At the r2SCAN with HSE06's shift level, Ta2O5-La2O3-Nb2O5 glass (molar ratio 50:28:22) (remark: a learned potential made the glass) shows a computed Tauc-plot optical bandgap of 4.61 eV and a RI at 633 nm of 2.101. At the r2SCAN with HSE06's shift level, Ge45Te39Se16 glass (remark: a learned potential made the glass; this method failed a lab check: Tauc gap, between like materials) shows a computed Tauc-plot optical bandgap of 0.511 eV. According to r2SCAN with HSE06's shift, Si0.66Al0.34O0.58N0.83 glass (remark: a learned potential made the glass) has a computed Tauc-plot optical bandgap of 4.90 eV and a RI at 633 nm of 1.872. According to r2SCAN with HSE06's shift, GeO2-TiO2-Al2O3-SiO2 glass (molar ratio 42:31.8:13.6:12.5) (remark: a learned potential made the glass) has a computed Tauc-plot optical bandgap of 4.479 eV and a RI at 633 nm of 1.846. At the r2SCAN with HSE06's shift level, GeO2-Nb2O5 glass (molar ratio 70.1:29.9) (remark: a learned potential made the glass) shows a computed Tauc-plot optical bandgap of 4.574 eV and a RI at 633 nm of 1.808. At the r2SCAN with HSE06's shift level, Si0.44Al0.33Ca0.23O0.64N0.64 glass (remark: a learned potential made the glass) shows a computed Tauc-plot optical bandgap of 4.792 eV and a RI at 633 nm of 1.855. At the r2SCAN with HSE06's shift level, SiO2-GeO2-Na2O glass (molar ratio 72.4:19.5:8.1) (remark: a learned potential made the glass) shows a computed Tauc-plot optical bandgap of 5.996 eV and a RI at 633 nm of 1.522. At the r2SCAN with HSE06's shift level, amorphous Al50Si50 oxynitride with 45% N (remark: a learned potential made the glass) shows a computed Tauc-plot optical bandgap of 5.07 eV and a RI at 633 nm of 1.819.